{"compound": "UPb(101) slab", "space_group": "I41/amd, no. 141", "system": "U-terminated, with Pb beneath", "method": "r2SCAN", "out-of-plane displacement of outer uranium atoms (positive away from the slab centre) [Å]": -0.65}